We ran r2SCAN+rVV10 on Ba$_2$CuO$_2$Br (R-3m) and found that its volume of the unit cell (hexagonal axes) is 462.1 Å³ and its number of atoms in the cell is 18. When VCoSi (F-43m) is calculated with WC, the volume of the unit cell (12 atoms) is 155.0 Å³ and the volume per atom is 12.92 Å³.